Crystal & Space group & Case & Theory & Remark & Result \\
\hline
Na$_{2}$Cr$_{2}$SnS$_{6}$ & C2/m & - & r2SCAN + spin-orbit coupling & - & magnetocrystalline anisotropy energy per unit volume 0.036 MJ/m³; magnetic anisotropy energy (MAE) 0.025 meV per magnetic atom \\
Heusler Co$_{2}$MnSn (311) & - & - & r2SCAN meta-GGA & - & surface energy σ 1.72 J/m² \\
Mn$_{5}$B$_{2}$As & I4/mcm & - & r2SCAN meta-GGA & - & worst-axis resistivity scaling figure of merit ρ$_{0}$ × λ 17.7 ×10⁻¹⁶ Ω m²; spin polarization P of the electric current 3 % \\
SrPd$_{3}$Sb$_{2}$ & C2/m & - & r2SCAN meta-GGA & - & N(E$_{F}$) including spin-orbit coupling 0.46 per eV per atom \\
Y$_{3}$BO$_{6}$ (yttrium oxyborate) & Cmc2$_{1}$ & - & r2SCAN meta-GGA & - & dimensionless Fröhlich hole–phonon coupling constant 4.18; hole polaron stabilization energy 318 meV; effective LO phonon energy ħω_LO 72 meV \\
Tl2HSI & P4mm & - & AK13 & - & electron band mass 0.59 m_0 \\
WCr$_{2}$Al & Imm2 & - & r2SCAN meta-GGA & - & worst-axis resistivity scaling figure of merit ρ$_{0}$ × λ 709 ×10⁻¹⁶ Ω m² \\
V$_{4}$Mo$_{2}$O$_{13}$ & P1 & - & r2SCAN+U & - & magnetization 0.30 T \\
LiSbSe$_{2}$ & R-3m & - & PET-OMat-S (machine-learned potential) & without LO-TO splitting & highest Γ-point phonon frequency 230 cm^-1 \\
Ni4GeAs & Pnma & - & r2SCAN meta-GGA & - & heat of formation -0.23 eV per atom \\
BaZnO$_{2}$ (barium zincate) & Pna2$_{1}$ & - & r2SCAN meta-GGA & has imaginary modes & static ε$_{r}$ 12.3 \\
Rb2Al2SnSi & P4mm & - & r2SCAN meta-GGA & - & N(E$_{F}$) including spin-orbit coupling 0.14 per eV per atom \\
Cd$_{2}$STe & Pmn2$_{1}$ & - & r2SCAN+rVV10 & - & frequency of the lowest Γ-point optical mode (negative values denote imaginary frequencies) 31.18 cm^-1 \\
Sc$_{2}$Rh$_{5}$CuSi$_{2}$ & P4/mbm & - & r2SCAN meta-GGA & - & L* 80; a* (CIELAB colour) 1; color parameter b* 9; metric chroma C*$_{ab}$ 9 \\
TiTa2C2 & Immm & - & PET-OMat-S (machine-learned potential) & - & V/N 12.8 A^3/atom \\
Y$_{2}$SiO$_{4}$(CO$_{3}$) & P-1 & (001) surface plane, outermost layer 2 O, subsurface O, from the bulk band edges & r2SCAN meta-GGA & - & E$_{vac}$ − E$_{VBM}$ 7.06 eV \\
sulvanite-type copper tantalum telluride & - & temperature: 300, doping: 20 & r2SCAN meta-GGA & - & n-type Fermi surface complexity factor N$_{v}$*K* at 10²⁰ cm⁻³ and 300 K 2.9; ratio of the maximum n-type power factor along the best axis to the worst-axis power factor at the same carrier concentration and 300 K 1.0; complexity factor N$_{v}$*K* at a hole doping level of 10²⁰ cm⁻³ and T = 300 K 1.8; thermoelectric power factor (PF) anisotropy ratio, best/worst axis, with hole doping optimised for the best axis (T = 300 K) 1.0 \\
K$_{2}$F$_{13}$ & P-1 & - & r2SCAN meta-GGA & - & energy above the convex hull 50 meV atom⁻¹; E$_{coh}$ per atom 1.69 eV per atom; density ρ 2.25 g/cc \\
Ba$_{3}$BP$_{3}$O$_{12}$ & Ibca & temp. 300 K & r2SCAN meta-GGA & - & 100 × F$_{cubic}$/F$_{harmonic}$ at classical thermal displacements 13; four-phonon scattering as a percentage of all scattering of heat-carrying phonons 23; coherences' conductivity κ$_{C}$ as a percentage of total lattice thermal conductivity 44 \\
K$_{2}$Cu$_{3}$(SeO$_{3}$)$_{4}$ & P-1 & - & r2SCAN meta-GGA & - & hole band mass in a direction inclined at 21° to [100] 16 m_0; effective mass of holes in a direction inclined at 6° to [101] 29 m_0 \\
UCoGa$_{5}$ & P4/mmm & - & r2SCAN meta-GGA & - & real part of the dielectric function at 633 nm 5.2; absorptive part ε$_{2}$ of the complex permittivity for 633 nm light 27 \\
AlBN$_{2}$ & Pmc2$_{1}$ & 2 GPa & PET-OMat-S (machine-learned potential) & - & V/N 8.1 A^3/atom \\
Tl4TiO4 & P4/mbm & - & r2SCAN meta-GGA & - & net spin moment 0.00 μB per atom \\
Y4GeSiC & Cmcm & - & r2SCAN meta-GGA & - & Y 4d contribution to N(E$_{F}$) in states per eV per Y atom 0.081; Ge 4s contribution to N(E$_{F}$) in states per eV per Ge atom 0.002; Ge 4p contribution to N(E$_{F}$) in states per eV per Ge atom 0.059; Si 3p contribution to N(E$_{F}$) in states per eV per Si atom 0.058; C 2p contribution to N(E$_{F}$) in states per eV per C atom 0.037 \\